According to r2SCAN, Hf$_{2}$V$_{4}$Si$_{3}$C$_{3}$ (#15) has a unit cell volume (Z = 4) of 586.6 Å³.